GFN1-xTB (tight binding) predicts that CoNiSi4 (cobalt nickel silicide) (space group R-3m) has a conventional cell volume (hexagonal axes) of 255.3 Å³, a number of formula units Z of 3 and a volume per atom of 14.18 Å³.